{"formula": "Lu6Ge4O17", "sg": "P2/c", "xc": "r²SCAN", "number of electrons in occupied 5d states per Lu atom": 1.1, "occupied Lu 5d band center relative to the valence band maximum [eV]": -2.73, "number of electrons in occupied 4f states per Lu atom": 14, "occupied Lu 4f band center relative to the valence band maximum [eV]": -1.69, "number of electrons in occupied 4s states per Ge atom": 0.5, "occupied Ge 4s band center relative to the valence band maximum [eV]": -6.99}
{"formula": "YPt2Au", "sg": "P4/mmm", "xc": "r²SCAN", "number of electrons in occupied 4d states per Y atom": 2.2, "band center ε_4d − EF of occupied Y states [eV]": -4.35, "number of electrons in occupied 5d states per Pt atom": 9.1, "band center ε_5d − EF of occupied Pt states [eV]": -3.78, "number of electrons in occupied 5d states per Au atom": 9.6, "band center ε_5d − EF of occupied Au states [eV]": -5.61}
{"formula": "TiPd3Zn2", "sg": "P4/mmm", "xc": "r²SCAN", "number of electrons in occupied 3d states per Ti atom": 2.8, "band center ε_3d − EF of occupied Ti states [eV]": -1.88, "number of electrons in occupied 4d states per Pd atom": 9.4, "band center ε_4d − EF of occupied Pd states [eV]": -3.55, "number of electrons in occupied 3d states per Zn atom": 10, "band center ε_3d − EF of occupied Zn states [eV]": -7.53}
{"formula": "Tl3GaTh2Te6", "sg": "C2/m", "xc": "r2SCAN+rVV10", "number of electrons in occupied 6d states per Th atom": 2.5, "number of electrons in occupied 5f states per Th atom": 0.6, "occupied Th 5f band center relative to the valence band maximum [eV]": -2.06, "number of electrons in occupied 5s states per Te atom": 1.7, "occupied Te 5s band center relative to the valence band maximum [eV]": -11.17, "number of electrons in occupied 5p states per Te atom": 4.3}
{"formula": "cobalt(III) oxide", "sg": "Pbcn", "xc": "r2SCAN+U", "number of electrons in occupied 3d states per Co atom": 7.2, "occupied Co 3d band center relative to the valence band maximum [eV]": -2.00, "number of electrons in occupied 2p states per O atom": 4.9, "occupied O 2p band center relative to the valence band maximum [eV]": -3.72}
{"formula": "stibivanite (VSb2O5)", "sg": "C2/c", "xc": "r2SCAN+U", "number of electrons in occupied 3d states per V atom": 3.1, "occupied V 3d band center relative to the valence band maximum [eV]": -3.09, "number of electrons in occupied 5s states per Sb atom": 1.5, "occupied Sb 5s band center relative to the valence band maximum [eV]": -6.99, "number of electrons in occupied 5p states per Sb atom": 1.5, "occupied Sb 5p band center relative to the valence band maximum [eV]": -4.51}
{"formula": "HgCu2Ba4Tl2O10", "sg": "I4/mmm", "xc": "r2SCAN+U", "number of electrons in occupied 6s states per Tl atom": 1.0, "occupied Tl 6s band center relative to the valence band maximum [eV]": -6.74, "number of electrons in occupied 6p states per Tl atom": 0.7, "occupied Tl 6p band center relative to the valence band maximum [eV]": -4.29, "number of electrons in occupied 5p states per Ba atom": 5.9, "occupied Ba 5p band center relative to the valence band maximum [eV]": -11.51}
{"formula": "SnC2O4", "sg": "C2/c", "xc": "r2SCAN+rVV10", "number of electrons in occupied 5s states per Sn atom": 1.8, "occupied Sn 5s band center relative to the valence band maximum [eV]": -3.51, "number of electrons in occupied 5p states per Sn atom": 1.1, "occupied Sn 5p band center relative to the valence band maximum [eV]": -3.65, "number of electrons in occupied 2p states per C atom": 1.9, "occupied C 2p band center relative to the valence band maximum [eV]": -7.35}
{"formula": "Zr2BrCl3", "sg": "P-6m2", "xc": "r2SCAN+rVV10", "number of electrons in occupied 4d states per Zr atom": 2.9, "occupied Zr 4d band center relative to the valence band maximum [eV]": -2.98, "number of electrons in occupied 4p states per Br atom": 5.2, "occupied Br 4p band center relative to the valence band maximum [eV]": -5.29, "number of electrons in occupied 3p states per Cl atom": 5.3, "occupied Cl 3p band center relative to the valence band maximum [eV]": -6.22}
{"formula": "MgPt7Bi2P2", "sg": "I4/mmm", "xc": "r²SCAN", "number of electrons in occupied 5d states per Pt atom": 9.0, "band center ε_5d − EF of occupied Pt states [eV]": -3.45, "number of electrons in occupied 6s states per Bi atom": 1.9, "band center ε_6s − EF of occupied Bi states [eV]": -10.99, "number of electrons in occupied 6p states per Bi atom": 3.0, "band center ε_6p − EF of occupied Bi states [eV]": -3.47}
{"formula": "C6H8N10O11", "sg": "P-1", "xc": "r2SCAN+rVV10", "number of electrons in occupied 2p states per N atom": 2.9, "occupied N 2p band center relative to the valence band maximum [eV]": -5.95}
{"formula": "Sn4PdNi3Sr2", "sg": "P-4m2", "xc": "r²SCAN", "number of electrons in occupied 3d states per Ni atom": 9.0, "band center ε_3d − EF of occupied Ni states [eV]": -1.63, "number of electrons in occupied 4d states per Pd atom": 9.4, "band center ε_4d − EF of occupied Pd states [eV]": -3.37, "number of electrons in occupied 5s states per Sn atom": 1.5, "band center ε_5s − EF of occupied Sn states [eV]": -7.55}
{"formula": "Rb2K3InI6", "sg": "C2/m", "xc": "r2SCAN+rVV10", "number of electrons in occupied 4p states per Rb atom": 6.0, "occupied Rb 4p band center relative to the valence band maximum [eV]": -10.30, "number of electrons in occupied 3p states per K atom": 6.0, "occupied K 3p band center relative to the valence band maximum [eV]": -13.19, "number of electrons in occupied 5s states per In atom": 2.0, "occupied In 5s band center relative to the valence band maximum [eV]": -2.49}
{"formula": "InGe6Se8", "sg": "R-3", "xc": "r2SCAN+rVV10", "number of electrons in occupied 5s states per In atom": 1.0, "band center ε_5s − EF of occupied In states [eV]": -6.04, "number of electrons in occupied 5p states per In atom": 1.6, "number of electrons in occupied 4s states per Ge atom": 1.7, "band center ε_4s − EF of occupied Ge states [eV]": -7.09, "number of electrons in occupied 4p states per Ge atom": 2.1}
{"formula": "full-Heusler GaTaFe2", "xc": "r²SCAN", "number of electrons in occupied 3d states per Fe atom": 6.8, "band center ε_3d − EF of occupied Fe states [eV]": -2.01, "number of electrons in occupied 5d states per Ta atom": 4.1, "band center ε_5d − EF of occupied Ta states [eV]": -2.57, "number of electrons in occupied 4s states per Ga atom": 1.1, "band center ε_4s − EF of occupied Ga states [eV]": -7.66}
{"formula": "Gd4O4Se3", "sg": "Amm2", "xc": "r²SCAN", "number of electrons in occupied 5d states per Gd atom": 1.3, "occupied Gd 5d band center relative to the valence band maximum [eV]": -3.63, "number of electrons in occupied 4f states per Gd atom": 7.1, "occupied Gd 4f band center relative to the valence band maximum [eV]": -4.15, "number of electrons in occupied 2p states per O atom": 4.8, "occupied O 2p band center relative to the valence band maximum [eV]": -3.50}